{"compound": "MgB2C2", "space_group": "P-3m1, no. 164", "method": "r2SCAN with independent particles and HSE06's gap, where absorption reaches 1 per μm", "remark": "by direct transitions alone, 1.30 eV above the indirect gap", "photon energy at which the absorption coefficient reaches 1 μm⁻¹ [eV]": 4.20}
{"compound": "Sr7Ge2Te2S7", "space_group": "P3m1", "method": "an independent-particle absorption spectrum (r2SCAN, shifted to HSE06's gap)", "photon energy at which the absorption coefficient reaches 1 μm⁻¹ [eV]": 1.09, "independent-particle electronic dielectric constant": 10.34, "static birefringence Δn (IPA)": 0.207, "n(0) (IPA)": 3.22, "polarization anisotropy of the absorption onset [eV]": 0.44, "theoretical optical absorption edge minus bandgap [eV]": 0.00}